First-principles data

Within vdW-DF-cx, TiSnS2Se2 (space group P-3m1) is found to have a unit-cell volume of 133.1 Å³, a number of formula units Z of 1 and a volume per atom of 22.18 Å³.
Ruddlesden-Popper Sr₂TiO₄ was studied in DFT (r2SCAN), where its unit cell volume equals 190.3 Å³, its number of formula units Z equals 2 and its volume per atom equals 13.59 Å³.
F5 Fe1 (space group I4/m, No. 87) was studied in r2SCAN+U, where its unit cell volume (12 atoms) equals 156.5 Å³.
Within DFT (r2SCAN), Na4Al3Ge3O12I (space group P-43n) is found to have a cell volume V (Z = 2) of 771.9 Å³.
Within hybrid DFT (HSE06), Pt5 V1 (space group P4/mmm, No. 123) is found to have a unit-cell volume (Z = 1) of 88.24 Å³.
Pd2GeSi (space group Pmma) was studied in PET-OMat-S (machine-learned potential), where its conventional cell volume equals 122.2 Å³ and its number of formula units Z equals 2.
Within MACE-MPA-0 (machine-learned potential), HfSn3S7Se (space group R3m) is found to have a cell volume (hexagonal axes) of 880.9 Å³ and a number of formula units Z of 3.
Bi2CN2O2 (space group P63/mmc) was studied in MACE-MPA-0 (machine-learned potential), where its cell volume V equals 222.4 Å³, its number of formula units Z equals 2 and its volume per atom equals 15.88 Å³.
Gd2 Ni2 O5 (space group C2/c, No. 15) was studied in DFT (r2SCAN), where its cell volume V equals 425.9 Å³ and its number of formula units Z equals 4.
brannerite-type UTi₂O₆ was studied in SevenNet-l3i5 (machine-learned potential), where its cell volume equals 226.5 Å³ and its number of formula units Z equals 2.
K1 Sc1 Se4 Zn2 (space group P-3m1, No. 164) was studied in hybrid DFT (HSE06), where its cell volume (8 atoms) equals 198.9 Å³ and its volume per atom equals 24.86 Å³.
Within MEAM (force field), fct FePt is found to have a volume of the unit cell (2 atoms) of 26.67 Å³.
Ca1 Si2 Te6 Y1 (space group P-1, No. 2) was studied in r2SCAN+rVV10, where its unit cell volume equals 609.2 Å³ and its number of formula units Z equals 2.
Within revTPSS, B4 Hf1 Sc1 (space group P6/mmm, No. 191) is found to have a unit cell volume (6 atoms) of 58.98 Å³.
Within r2SCAN+D3(BJ), S3 Sn1 Te1 Zr1 (space group Cm, No. 8) is found to have a conventional cell volume (12 atoms) of 299.7 Å³.
Within DFT (r2SCAN), Ga1 In3 (space group I4/mmm, No. 139) is found to have a volume of the conventional unit cell (8 atoms) of 193.7 Å³ and a volume per atom of 24.21 Å³.
Hf1 O6 W2 (space group P2₁/c, No. 14) was studied in r2SCAN+rVV10, where its unit cell volume equals 820.8 Å³, its number of atoms in the cell equals 72 and its volume per atom equals 11.40 Å³.
Within PBE+D3(BJ), Ga1 In1 Se1 Te1 (space group P3m1, No. 156) is found to have a volume of the conventional unit cell of 237.3 Å³, a number of formula units Z of 2 and a volume per atom of 29.66 Å³.
Ag2 Cl8 Cs3 Pu1 (space group C2/m, No. 12) was studied in r2SCAN+rVV10, where its volume of the conventional unit cell equals 940.8 Å³ and its number of atoms in the cell equals 28.
C1 Nb3 Zn1 (space group Cmcm, No. 63) was studied in DFT (r2SCAN), where its conventional cell volume equals 296.8 Å³ and its number of atoms in the cell equals 20.
Nb1 O3 Rb1 (space group P4mm, No. 99) was studied in DFT (r2SCAN), where its conventional cell volume equals 81.10 Å³ and its number of formula units Z equals 1.
Within hybrid DFT (HSE06), orthorhombic Ba2SiO4 (space group Pnma) is found to have a unit-cell volume (28 atoms) of 448.6 Å³.
La1 Ni1 Rh1 (space group Imma, No. 74) was studied in DFT (r2SCAN), where its unit cell volume equals 208.8 Å³, its number of formula units Z equals 4 and its volume per atom equals 17.40 Å³.
YAl (space group Pm-3m) was studied in r2SCAN-L, where its volume of the unit cell (Z = 1) equals 45.95 Å³ and its volume per atom equals 22.98 Å³.
ZrRh (space group Cmcm) was studied in DFT (r2SCAN), where its unit cell volume (8 atoms) equals 144.2 Å³.
Ni3 S4 (space group R-3m, No. 166) was studied in vdW-DF2, where its volume of the conventional unit cell (hexagonal axes, Z = 3) equals 365.5 Å³.
Al1 N3 Si1 Zn1 (space group P2₁, No. 4) was studied in hybrid DFT (HSE06), where its cell volume equals 124.2 Å³, its number of atoms in the cell equals 12 and its volume per atom equals 10.35 Å³.
Within DFT (PBEsol), Ag2 Ba1 (space group Imma, No. 74) is found to have a unit cell volume of 320.6 Å³ and a number of atoms in the cell of 12.
LiAg2PS4 (space group I-42m) was studied in r2SCAN+D3(BJ), where its cell volume (16 atoms) equals 331.2 Å³.
GeSi5 (space group P-3m1) was studied in DFT (LDA), where its unit cell volume equals 238.9 Å³ and its number of atoms in the cell equals 12.
Al2 In2 N5 Y1 (space group I-4m2, No. 119) was studied in DFT (r2SCAN), where its volume of the conventional unit cell equals 276.0 Å³ and its number of formula units Z equals 2.
Within PBEsol+D3(BJ), Al2 Ga1 N1 P2 (space group P3m1, No. 156) is found to have a conventional cell volume of 98.71 Å³, a number of atoms in the cell of 6 and a volume per atom of 16.45 Å³.